MoRh$_{4}$Cu (space group I422, tetragonal) was studied in BEEF-vdW, where its unit cell volume (Z = 2) equals 179.0 Å³ and its volume per atom equals 14.92 Å³.

Rb$_{2}$Au$_{2}$Zr$_{2}$PN$_{3}$ (space group Fmm2, orthorhombic) was studied in PBEsol, where its unit cell volume (40 atoms) equals 997.8 Å³.

NiRuSi$_{4}$ (space group P4/mmm, tetragonal) was studied in SevenNet-0 (machine-learned potential), where its unit cell volume equals 85.62 Å³, its number of formula units Z equals 1 and its volume per atom equals 14.27 Å³.

Within MACE-MPA-0 (machine-learned potential), Pt2VPdGe2Si2 (space group Pm) is found to have a unit cell volume (Z = 1) of 124.6 Å³.

Within optB88-vdW, In$_{5}$N$_{2}$As$_{3}$ (space group I$\bar{4}$m2, tetragonal) is found to have a unit cell volume of 471.4 Å³ and a number of formula units Z of 2.

NbV$_{3}$O$_{8}$ (space group Pmma, orthorhombic) was studied in r2SCAN+U, where its unit cell volume (Z = 2) equals 252.2 Å³ and its volume per atom equals 10.51 Å³.

Within Stillinger-Weber (force field), CdZn4Se5 (space group R3m) is found to have a unit cell volume (hexagonal axes) of 710.8 Å³, a number of atoms in the cell of 30 and a volume per atom of 23.69 Å³.

BiSbS$_{3}$ (space group Immm, orthorhombic) was studied in PBE, where its unit cell volume (Z = 4) equals 514.4 Å³.

Cd2Mg2SeTe3 (space group R3m) was studied in HSE06, where its unit cell volume (hexagonal axes) equals 785.1 Å³ and its number of atoms in the cell equals 24.

WSb$_{2}$O$_{6}$ (space group Fmm2, orthorhombic) was studied in optB86b-vdW, where its unit cell volume equals 501.5 Å³ and its number of atoms in the cell equals 36.

Within HSE06, CaScAl$_{3}$O$_{7}$ (space group P2$_{1}$/c, monoclinic) is found to have a unit cell volume (48 atoms) of 647.5 Å³.

In2Ge (space group C2/m) was studied in PBEsol, where its unit cell volume equals 282.0 Å³ and its number of formula units Z equals 4.

Within revPBE, Cu$_{2}$Se (space group Pn$\bar{3}$m, cubic) is found to have a unit cell volume of 155.1 Å³, a number of formula units Z of 2 and a volume per atom of 25.86 Å³.

beta-Ge$_{3}$N$_{4}$ was studied in HSE06, where its unit cell volume (14 atoms) equals 171.9 Å³ and its volume per atom equals 12.28 Å³.

Ni$_{2}$Sb$_{3}$Te (space group Pm, monoclinic) was studied in r2SCAN+rVV10, where its unit cell volume (Z = 1) equals 127.6 Å³ and its volume per atom equals 21.27 Å³.

Within PBEsol, Zr$_{3}$MoAu$_{2}$ (space group P4/mmm, tetragonal) is found to have a unit cell volume of 113.5 Å³ and a number of atoms in the cell of 6.

Within PBEsol, Ba4Mg5La (space group P4/mmm) is found to have a unit cell volume (10 atoms) of 371.4 Å³.

Within r2SCAN, MnInGaAlO$_{6}$ (space group P1, triclinic) is found to have a unit cell volume of 113.2 Å³ and a number of formula units Z of 1.

AlVO4 (space group P2/c) was studied in HSE06, where its unit cell volume equals 108.2 Å³ and its number of formula units Z equals 2.

CoGa (space group P$\bar{3}$1m, trigonal) was studied in r2SCAN, where its unit cell volume equals 411.4 Å³ and its number of formula units Z equals 17.

YGe$_{3}$ (space group Cmcm, orthorhombic) was studied in PET-OMat-S (machine-learned potential), where its unit cell volume equals 336.2 Å³, its number of formula units Z equals 4 and its volume per atom equals 21.01 Å³.

FeCoRhZn (space group F$\bar{4}$3m, cubic) was studied in r2SCAN, where its unit cell volume equals 199.0 Å³, its number of formula units Z equals 4 and its volume per atom equals 12.44 Å³.

Within HSE06, Mg$_{2}$CdZnS$_{4}$ (space group R3m, rhombohedral) is found to have a unit cell volume (hexagonal axes) of 544.2 Å³ and a number of atoms in the cell of 24.

Within MACE-MPA-0 (machine-learned potential), Ba$_{2}$Ag$_{6}$In (space group P$\bar{3}$m1, trigonal) is found to have a unit cell volume of 233.5 Å³, a number of atoms in the cell of 9 and a volume per atom of 25.95 Å³.

Within r2SCAN, Ag5Pb2O6 (space group P3) is found to have a unit cell volume (Z = 1) of 198.6 Å³.

Within r2SCAN, Hf$_{4}$O$_{7}$(TeO$_{3}$) (space group P2$_{1}$, monoclinic) is found to have a unit cell volume (Z = 2) of 369.9 Å³ and a volume per atom of 12.33 Å³.

Mg$_{3}$ZnAg$_{2}$F$_{10}$ (space group Cm, monoclinic) was studied in PBEsol, where its unit cell volume equals 403.0 Å³ and its number of formula units Z equals 2.

Sr$_{3}$BeO$_{4}$ (space group P$\bar{4}$3m, cubic) was studied in r2SCAN+rVV10, where its unit cell volume equals 131.6 Å³, its number of formula units Z equals 1 and its volume per atom equals 16.45 Å³.

Within LDA, TlAlPAs (space group P-4m2) is found to have a unit cell volume of 194.0 Å³, a number of atoms in the cell of 8 and a volume per atom of 24.26 Å³.

Zr$_{5}$NbB$_{5}$ (space group C2/m, monoclinic) was studied in HSE06, where its unit cell volume equals 333.3 Å³ and its number of formula units Z equals 2.

Mn$_{3}$WV$_{8}$ (space group P$\bar{4}$m2, tetragonal) was studied in r2SCAN (remark: doubtful), where its unit cell volume (12 atoms) equals 166.2 Å³.

Within PBEsol, La$_{2}$Cu$_{3}$O$_{6}$ (space group Cmmm, orthorhombic) is found to have a unit cell volume of 274.1 Å³ and a number of atoms in the cell of 22.